r2SCAN run on PaCoC₂ (#129) finished: magnetic moment per atom = 0.00 μB per atom
r2SCAN run on BaIrO₃ (#194) finished: optical dielectric constant (real part, 633 nm) = 3.4, ε″(633 nm) = 0.18
r2SCAN run on NaAgF₂ (#11) finished: frequency of the lowest Γ-point optical mode (negative values denote imaginary frequencies) = 64.70 cm-1, average high-frequency dielectric constant = 2.860, orientationally averaged refractive index in the long-wavelength limit = 1.691
PET-MAD-S 1.6 (machine-learned potential) run on Mg4InNbO8 (F-43m) (remark: without LO-TO splitting) finished: highest optical phonon frequency at Γ = 792 cm-1